Simulation summary

At the DFT (PBEsol) level, tetragonal AlWMo (I4mm, no. 107) shows a K0 of 215 GPa.
At the MACE-MPA-0 (machine-learned potential) level, monoclinic Ni3Co2Fe3Mo2 (Pm, no. 6) ((1,1) superlattice) shows a K0 of 190 GPa.
At the r2SCAN meta-GGA level, Mg8ZnIn2 (Immm) shows a K0 of 44 GPa.
According to r2SCAN meta-GGA, tetragonal Ag2TiZrGe4 (P4mm, no. 99) has a K0 of 115 GPa.
At the r²SCAN+U level, FeAl2(PO4)3 (P1) shows a K0 of 11 GPa.
At the r2SCAN meta-GGA level, orthorhombic Zn3Ni2Co (Cmmm, no. 65) shows a K0 of 158 GPa.
According to MACE-MPA-0 (machine-learned potential), monoclinic Ni5Pd4Fe2 (C2/m, no. 12) has a K0 of 185 GPa.
At the MACE-MPA-0 (machine-learned potential) level, rhombohedral Al4CuCo2Ir (R-3m, no. 166) shows a K0 of 183 GPa.
According to r2SCAN meta-GGA, tetragonal Ru4LaCaGe4 (P4/mmm, no. 123) has a K0 of 117 GPa.
According to r2SCAN meta-GGA, Sc2O (I41/amd) has a K0 of 121 GPa.
At the r2SCAN meta-GGA level, TbOsB4 (Pbam) shows a K0 of 246 GPa.
At the SevenNet-0 (machine-learned potential) level, orthorhombic Au2K2SeS3 (Amm2, no. 38) shows a K0 of 16 GPa.
According to r2SCAN meta-GGA, tetragonal Cu2DySi2 (I4/mmm, no. 139) has a K0 of 127 GPa.
At the r2SCAN meta-GGA level, monoclinic RhNiB (C2/m, no. 12) shows a K0 of 258 GPa.
According to r2SCAN meta-GGA, tetragonal AlZnRh4Sc2 (P4/mmm, no. 123) has a K0 of 174 GPa.
At the r2SCAN meta-GGA level, triclinic Ca3GeSi2O9 (P-1, no. 2) shows a K0 of 96 GPa.
At the r²SCAN+U level, rhombohedral ScFeF6 (R-3, no. 148) shows a K0 of 16 GPa.
At the r2SCAN meta-GGA level, CsCl-type RhSm shows a K0 of 110 GPa.
According to MACE-MPA-0 (machine-learned potential), monoclinic Hg3Pb3SeTe5 (Cm, no. 8) has a K0 of 23 GPa.
At the r2SCAN meta-GGA level, CaZrGe2O7 (C2/c) shows a K0 of 125 GPa.
At the r2SCAN meta-GGA level, rhombohedral HgCaO2 (R-3m, no. 166) shows a K0 of 77 GPa.
At the r²SCAN+rVV10 level, cubic Fe2K9S7 (P213, no. 198) shows a K0 of 26 GPa.
According to r2SCAN meta-GGA, tetragonal GaNi7Sb2As2 (I4/mmm, no. 139) has a K0 of 129 GPa.
According to r2SCAN meta-GGA, tetragonal AuCuPd4 (P4/mmm, no. 123) has a K0 of 176 GPa.
According to r²SCAN+rVV10, monoclinic ScRbGeSe3 (P21/m, no. 11) has a K0 of 30 GPa.
At the r2SCAN meta-GGA level, V7Si (I4/mmm) shows a K0 of 198 GPa.
At the r2SCAN meta-GGA level, La4Ag3Zn (P4/mmm) shows a K0 of 53 GPa.
At the r²SCAN+rVV10 level, rhombohedral Pt2KSe3 (R-3m, no. 166) shows a K0 of 35 GPa.
According to r2SCAN meta-GGA, ScInTeO6 (P-31c) has a K0 of 162 GPa.
At the r2SCAN meta-GGA level, monoclinic CoCa3C4 (C2/m, no. 12) shows a K0 of 75 GPa.
According to r²SCAN+rVV10, rhombohedral NdTlTe2 (R-3m, no. 166) has a K0 of 34 GPa.
At the PET-OMAD-S (machine-learned potential) level, Li2ScInTe4 (Fdd2) shows a K0 of 40 GPa.